Simulation summary

Task: estimate the r2SCAN result for AgAl4 in No. 166.
Answer: lowest optical phonon frequency at Γ (imaginary shown as negative) 73.62 cm-1